Q: What does DFT-r2SCAN give for CaY$_2$Zn$_2$ (P4/mbm)?
A: The closest Zn–Zn contact distance is 2.98 angstrom, the nearest-neighbour bond length d(Y–Zn) is 3.09 angstrom and the nearest-neighbour bond length d(Ca–Zn) is 3.24 angstrom.

Task: estimate the DFT-r2SCAN result for AgSnP$_{14}$ (Pnma).
Answer: average Ag Bader charge 0.25 e, average Sn Bader charge 0.80 e and average P Bader charge -0.07 e

Q: What does DFT-r2SCAN give for Th2Ga (I4/mcm)?
A: The D(E$_F$) is 0.88 per eV per atom.

Task: estimate the PET-MAD-S 1.6 (machine-learned potential) result for Rb2NaInI2Cl2 (P2/m).
Answer: Debye temperature from elastic constants 138.6 K